Calculated properties

According to HSE06, ordered Sr<sub>0.75</sub>Ca<sub>0.25</sub>S in Cmmm has a calculated direct gap E<sub>g</sub>^dir of 3.41 eV. At the r²SCAN level, Ti2Au2In in P4/mbm (remark: metallic, and in good metals electrons carry most of the heat) shows a Pugh's ratio B/G of 2.46, a compressional wave velocity of 4.27 km/s, a speed of sound (transverse waves) of 2.19 km/s, an average acoustic velocity of 2.45 km/s, a Debye temperature (Θ<sub>D</sub>) of 277 K and a κ<sub>ph</sub>,min of 0.69 W/mK. According to PBEsol, Al4 Co1 Ru2 in R-3m has a bulk modulus B of 167 GPa. According to r2SCAN+U, namansilite (NaMnSi<sub>2</sub>O<sub>6</sub>) has an absolute value of eQV_zz/h at the manganese nucleus of 35.7 MHz, a highest nuclear quadrupole resonance frequency of manganese of 10.7 MHz, an EFG tensor eigenvalue V<sub>zz</sub> for Si of -3.06 ×10²¹ V/m² and a Si-site field-gradient asymmetry parameter of 0.28. According to r2SCANh, Na1 O10 Te4 Y1 in P4<sub>2</sub>/nbc (at the r²SCAN equilibrium geometry) has a calculated bandgap energy of 4.45 eV. According to r2SCAN+rVV10, Bi2 Ga1 Y5 in Pnma has a N(E<sub>F</sub>) with SOC of 0.44 per eV per atom. According to a dielectric-dependent hybrid with spin–orbit coupling, the interface of β-Al<sub>0.75</sub>In<sub>0.5</sub>Ga<sub>0.75</sub>O<sub>3</sub> with β-Al<sub>1.25</sub>In<sub>0.25</sub>Ga<sub>0.5</sub>O<sub>3</sub> (substrate: β-Al<sub>0.75</sub>In<sub>0.5</sub>Ga<sub>0.75</sub>O<sub>3</sub>(010)) (remark: this method failed a lab check: barrier for holes) has a valence-band offset (first layer minus the second layer) of 0.126 eV. At the PET-OMat-S (machine-learned potential) level, As4 Cd2 Ge1 Sn1 in I-4 shows a formation enthalpy of -0.10 eV/atom. According to r²SCAN, Mg18 Si13 Sr5 in P-62m has a formation enthalpy of -0.33 eV/atom. According to PBEsol, CaF2 in P42/mnm has a m<sub>h</sub>* (harmonic average over directions) of 4.564 mₑ. According to r2SCAN+rVV10, C<sub>16</sub>H<sub>14</sub>N<sub>4</sub>S<sub>2</sub> in Pc has a calculated direct gap E<sub>g</sub>^dir of 3.28 eV. At the PBEsol level, the (11-20) surface of Ru2PtNiAl4 in R-3m (8.4 Å film) shows a WF of 4.95 eV. At the r²SCAN level, In6 Pt4 Y1 in I-42m shows a rigidity modulus of 52.8 GPa, a Young's modulus of 137 GPa, a Poisson ratio of 0.29, a density of 10.7 g/cm³, a hydrostatic bulk modulus of 110 GPa and an A<sub>U</sub> of 0.20. According to r2SCAN+rVV10, the CaF<sub>2</sub>(111)/hexagonal BN(0001) interface has an interfacial work of separation of 0.279 J/m², a minimum interfacial distance of 2.92 Å and an interface dipole of 0.312 eV. According to HSE06, SrAl2Sb2O7 in R32 has an ε<sub>∞</sub> of 3.19, a real part of the refractive index of 1.79, a birefringence magnitude of 0.130, a reflectance R (hν < E<sub>g</sub>) of 0.080 and an electronic polarizability of 19.5 Å³ per formula unit. At the r²SCAN level, the (10-11) surface of K2SrNb6Cl18 in R-3 (ending in half a plane of Sr over Cl) shows a direction-averaged surface stress (tensile positive) of -0.2 N/m. At the HSE06 level, antimony incorporated on the germanium sublattice in As1 Ge2 Hg2 P3 in C2 shows a (0/+1) charge transition level above the VBM of 0.49 eV and a (0/+1) charge transition level below the CBM of 0.00 eV. According to r²SCAN, Ga3 La1 O7 Sr1 in Cmm2 has an effective electron mass in the b direction of 0.40 mₑ, an electron m* (∥ a) of 0.41 mₑ and an electron effective mass along the c axis of 0.43 mₑ. Experiment gives CaCl2 (Pnnm) a formation enthalpy of -795 kJ/mol (hydrophilite, 298 K). At the r²SCAN level, orthorhombic CaCl<sub>2</sub> in Pnnm shows a formation enthalpy of -2.74 eV/atom. At the r²SCAN level, Ba2 Hg3 Sn1 in Cm shows a Ba 5p orbital occupancy per atom of 6.0, an occupied Ba 5p band centre relative to E<sub>F</sub> of -14.28 eV, a Hg 5d orbital occupancy per atom of 10, an occupied Hg 5d band centre relative to E<sub>F</sub> of -7.60 eV, a Sn 5s orbital occupancy per atom of 1.8 and an occupied Sn 5s band centre relative to E<sub>F</sub> of -7.06 eV. According to r²SCAN, Fe1 Mn2 Si1 in Pmmm has a real permittivity ε′ at 633 nm of 3.2 and an imaginary permittivity ε″ at 633 nm of 27. At the r²SCAN level, Ba6PtZn in P-31c shows an EFG tensor eigenvalue V<sub>zz</sub> for Ba of -7.23 ×10²¹ V/m², an absolute value of eQV_zz/h at the barium nucleus of 41.2 MHz, a highest nuclear quadrupole resonance frequency of barium of 20.8 MHz, an EFG tensor eigenvalue V<sub>zz</sub> for Zn of 0.61 ×10²¹ V/m² and a Zn-site field-gradient asymmetry parameter of 0.00. At the PBEsol level, the Ge3 Ru4 V1(100) surface in I4/mmm (film 6.3 angstroms in thickness) shows a surface energy γ of 1.62 J/m². According to r2SCAN with spin–orbit coupling, Cl1 Cr1 O3 Rb1 in P2<sub>1</sub>/c has a r2SCAN band gap with spin-orbit coupling of 3.13 eV. At the r²SCAN level, Co1 Mn1 in Pm-3m shows a calculated bandgap energy of 0.00 eV. According to r²SCAN, As3 Ca2 Ni4 Rh1 in P-4m2 has a Ni 3d orbital occupancy per atom of 8.9, an occupied Ni 3d band centre relative to E<sub>F</sub> of -2.11 eV, a Rh 4d orbital occupancy per atom of 8.5, an occupied Rh 4d band centre relative to E<sub>F</sub> of -2.58 eV, an As 4s orbital occupancy per atom of 1.7 and an occupied As 4s band centre relative to E<sub>F</sub> of -12.02 eV. According to r2SCAN+U, CuNi2AsO6 in R3 has an elastic modulus c<sub>15</sub> of 0.5 GPa. At the r2SCAN+rVV10 shifted to the HSE06 gap level, BiScS3 in P21/m shows a calculated absorption onset relative to the band gap of 0.47 eV, a photon energy hν at the 10 per micron onset of direct absorption of 3.06 eV, a direct contribution to the absorption coefficient at 589 nm of 0.097 per μm and a maximum theoretical PV efficiency for a 0.5-micrometer-thick absorber (direct absorption only) of 13.6 %. According to r2SCAN+rVV10 with HSE06 band edges, ScBO<sub>3</sub>(10-11) with a TbMg(111) overlayer (remark: this method failed a lab check: a barrier's change between two metals on one substrate; 4f levels left out) has an electron Schottky barrier of 0.84 eV and a hole Schottky barrier of 5.48 eV. At the HSE06 level, Cu2 F6 Te1 in P-31m shows a density of 4.824 g/cm³, an average nearest-neighbor distance of 2.124 Å, an a of 5.382 Å, a c-axis lattice parameter of 5.059 Å and an average nearest-neighbor distance at the 6-coordinate Cu site of 2.260 Å. According to r2SCAN with spin–orbit coupling, CoPd2 in C2/m has a spin-only saturation magnetization μ₀M_s of 0.77 T. At the r2SCAN+rVV10 level, glassy Si<sub>0.47</sub>B<sub>0.34</sub>P<sub>0.19</sub>O<sub>x</sub> (remark: a learned potential made the glass; this method failed its lab check; its conductivities tend to be low) shows an Allen-Feldman thermal conductivity at 600 K of 0.907 W/mK.